We ran r2SCAN meta-GGA on Sc2RhGa5 (space group I4/mmm) and found that its formation energy is -0.60 eV per atom.